According to r²SCAN+rVV10, Bi2ZnO6 (space group P4_2/mnm, no. 136) has a compression modulus of 152 GPa. According to r2SCAN, LiMgF3 (space group P-1, no. 2) has a volume per atom of 9.9 A^3/atom.